Al on Si's site in dehydroxylated pyrophyllite (Al2Si4O11) in P-1 (site 2i at 0.41 0.14 0.3) was studied in r2SCAN+rVV10 with HSE06 band edges (remark: further charges may be stable), where its acceptor ionization energy (0/1−) equals 2.08 eV and its acceptor level (0/1−) below Ec equals 4.04 eV.

Within r2SCAN, titanium nickel germanide (Ti₅Ni₂Ge) in I4/mcm, No. 140 is found to have a Ge quadrupolar coupling constant CQ (absolute value) of 33.5 MHz and a highest ν_NQR(Ge) of 5.59 MHz.

Within r2SCAN, Sc3Mg2Ni3 in P63/mcm is found to have a N(EF) of 0.80 per eV per atom.

Within r2SCAN shifted to the HSE06 gap, RbK2ScV2O8 in P-3m1 is found to have a long-wavelength index of refraction of 1.87, a high-frequency dielectric constant ε∞ of 3.50, an optical constant n at 589 nm of 1.92, a Δn (long-wavelength limit) of 0.059, a 589 nm birefringence of 0.062 and a constringence of 27.

The 193Ir nuclear gamma resonance (NGR) spectrum of barium platinum iridium nitride (Ba₂PtIrN₂) in Pmmm, No. 47 was studied in r2SCAN, where its Ir isomer shift relative to Ir metal equals 1.85 mm/s.

Within r2SCAN, wurtz-stannite Li₂CdGeO₄ is found to have a spontaneous electric polarisation (Ps) of 84.1 μC/cm², an upper bound on the polarization switching barrier of 123 meV/atom, a polar double-well depth (upper bound) of 123 meV/atom, an upper limit on the intrinsic ferroelectric switching field Esw of 41.8 MV/cm and an excess energy of the non-polar reference phase over the polar crystal of 123 meV/atom.

Within r2SCAN, strontium rhodium antimonide (Sr₂Rh₃Sb₂) in C2/m, No. 12 is found to have a cell volume per atom of 24 Å3/atom.

Within r2SCAN+U and HSE06, hafnium vanadium oxide (HfV₂O₆) in Cm, No. 8 is found to have a high-frequency dielectric constant ε∞ of 5.09, an ionic dielectric constant of 20.9, an index of refraction (n) of 2.26, an optical birefringence of 0.151, an optical reflectivity at photon energies below Eg of 0.149 and an electronic polarizability αe of 13.9 Å³ per formula unit.